Computed values

Calculations on TaCuSi2 (P4/nmm) with r2SCAN yield an interband ε2 (3 eV) of 19 and an interband ε2 (5 eV) of 15.
With PBEsol, we obtain for ZnPbP2 (I-42d) a density of 5.906 g/cm³, a mean distance to the nearest neighbour of 2.425 Å, a lattice constant a of 5.708 Å, a lattice constant c of 11.55 Å and a mean distance from the Pb site to its 4 nearest neighbours of 2.612 Å.
With SevenNet-l3i5+D3(BJ) (machine-learned potential), we obtain for rutile germania (P42/mnm) (shear strain of +4.5% between the [001] and [110] directions) a lowest optical phonon at the zone centre (negative if imaginary) of 145.3 cm⁻¹.
Calculations on MoCo5Pt6 (Immm) (at p = 6 GPa) with PBEsol yield a density of states within about 0.4 eV of the Fermi level of 1.127 states/eV per atom, a spin polarisation near the Fermi level of -50.90 % and a largest spin moment on one atom of 1.812 μB.
With r2SCAN+rVV10, we obtain for the (0001) BaPdTe surface (P63/mmc) (outermost layer a half-occupied layer of Ba, subsurface PdTe, from the bulk band edges) (remark: The ionisation energy lies outside the usual range, so it may be wrong) a surface ionization energy of 1.54 eV.
With r2SCAN, we obtain for Ti6InSb (Pm-3) a nearest neighbours (Ti–Ti) of 2.62 Å, a nearest neighbours (Ti–In) of 2.94 Å and a nearest neighbours (Ti–Sb) of 2.95 Å.
With r2SCAN, we obtain for Y6C2Se2S (C2/m) a mean Bader charge (Y) of 1.59 e, a mean Bader charge (C) of -2.38 e, a mean Bader charge (Se) of -1.56 e and a mean Bader charge (S) of -1.66 e.
Calculations on CuBe2GaTe4 (I-42m) with r2SCAN yield a density of 5.51 g/cm³, an energy above competing phases of 19 meV/atom and a cohesive energy of 3.31 eV/atom.
Calculations on RhCu2Ga (P4/mmm) with SCAN yield a density of states within about 0.2 eV of the Fermi level of 0.214 states/eV per atom and a mean Fermi velocity of 7.023 10⁵ m/s.
Calculations on BaCuPd2F8 (P-1) with r2SCAN+U yield a mean Bader charge (Ba) of 1.75 e, a mean Bader charge (Cu) of 1.46 e, a mean Bader charge (Pd) of 1.15 e and a mean Bader charge (F) of -0.69 e.
With r2SCAN, we obtain for Mg3CrN4 (Pmn21) a rms displacement at 298 K (Mg, a) of 0.076 Å, a rms displacement at 298 K (Mg, b) of 0.076 Å, a rms displacement at 298 K (Mg, c) of 0.088 Å, a rms displacement at 298 K (Cr, a) of 0.057 Å, a rms displacement at 298 K (Cr, b) of 0.056 Å and a rms displacement at 298 K (Cr, c) of 0.061 Å.
With r2SCAN, we obtain for Sr5ZnIn4 (P4/mmm) a states at the Fermi level of 0.56 per eV per atom.
Calculations on In2GeTe4 (I-4) with r2SCAN+rVV10 yield a hydrostatic bulk modulus of 23.2 GPa.
With r2SCAN, we obtain for strontium hydroxide iodide (Pnma) a formation energy of -2.04 eV per atom.
With PBE0, we obtain for LuBeF5 (Pnma) a formation energy of -3.87 eV per atom.
Calculations on Ba2ZnN2 (I4/mmm) with r2SCAN with spin–orbit coupling (remark: The undoped crystal's own electrons and holes change the coefficient by 10 μV/K or more up to 10¹⁸ per cm³ at 600 K and up to 10¹⁹ at 900 K, and the second set's often at heavier doping and lower temperature too. Those values, of which some even have their sign reversed, hang on the gap, and on giving electrons and holes the same relaxation time. r2SCAN usually makes a gap too narrow. HSE06 gives these bands a gap of 1.21 eV) yield a undoped Seebeck coefficient (600 K) of -151 μV/K and a undoped Seebeck coefficient (900 K) of -126 μV/K.